Simulation summary

Formula  Space group  Theory  Result
Cs₂Rb₂Au₂PAs  Pm  DFT (r2SCAN)  unit cell volume (8 atoms) 274.6 Å³
BaRuVF9  R3m  r2SCAN+rVV10  unit cell volume (hexagonal axes) 588.6 Å³; number of formula units Z 3; volume per atom 16.35 Å³
SrCa₂Ru₂Al₂B  P4/mmm  DFT (r2SCAN)  unit cell volume (8 atoms) 191.0 Å³
NaMn₄As₃  P4/mmm  DFT (PBE)  unit cell volume 144.1 Å³; number of formula units Z 1
ordered Mg₀.₆Cd₀.₄O  I4/mmm  DFT (r2SCAN)  unit cell volume (20 atoms) 222.0 Å³; volume per atom 11.10 Å³
Sr₂(CN₂)F₂  P3̄m1  r2SCAN+rVV10  unit cell volume 116.1 Å³; number of formula units Z 1
Y2CoIr2Au  C2/m  DFT (PBEsol)  unit cell volume 208.4 Å³; number of formula units Z 2; volume per atom 17.36 Å³
ThOs₂B₂  Fddd  DFT (r2SCAN)  unit cell volume 606.4 Å³; number of formula units Z 8
PtCuAl6  P4/mmm  EAM (force field)  unit cell volume (Z = 1) 122.0 Å³; volume per atom 15.25 Å³
La₂C₂N₄ClF  Pm  hybrid DFT (HSE06)  unit cell volume 153.3 Å³; number of atoms in the cell 10
Ge₂Te₂SSe  Cm  rVV10  unit cell volume 381.0 Å³; number of formula units Z 2
Nb₃W  Fm3̄m  DFT-LDA  unit cell volume 265.6 Å³; number of formula units Z 4; volume per atom 16.60 Å³
EuZnSbF  P4/nmm  r2SCAN+rVV10  unit cell volume (Z = 2) 166.4 Å³
Ta₃W₂Cr₃N₄  P4mm  DFT (PBE)  unit cell volume 137.5 Å³; number of atoms in the cell 12
La₂IrRh₂Hg  C2/m  DFT (PBEsol)  unit cell volume (Z = 2) 234.3 Å³
FePt₃Ni₂  P1̄  MACE-MPA-0 (machine-learned potential)  unit cell volume 165.5 Å³; number of atoms in the cell 12; volume per atom 13.79 Å³
PtInTl  F4̄3m  DFT (PBEsol)  unit cell volume 272.6 Å³; number of formula units Z 4; volume per atom 22.72 Å³
RbCdAlBr6  P312  DFT (r2SCAN)  unit cell volume 314.3 Å³; number of atoms in the cell 9
ScCu2PS2  I4/mmm  DFT (PBE)  unit cell volume 224.9 Å³; number of formula units Z 2; volume per atom 18.74 Å³
ZrV₃P₂  I4mm  DFT (PBEsol)  unit cell volume 166.2 Å³; number of atoms in the cell 12; volume per atom 13.85 Å³
CoNi₂  Immm  DFT (r2SCAN)  unit cell volume 63.36 Å³; number of formula units Z 2; volume per atom 10.56 Å³
LuUO₄  R3̄m  r2SCAN+U  unit cell volume (hexagonal axes, 18 atoms) 225.4 Å³
α-NbO2  I41/a  PET-OMATPES (a learned potential that was trained on r2SCAN), at its own relaxed structure and not DFT's  unit cell volume 1161 Å³; number of formula units Z 32
NdTi₅Sb  I4/mmm  DFT (r2SCAN)  unit cell volume 584.1 Å³; number of atoms in the cell 28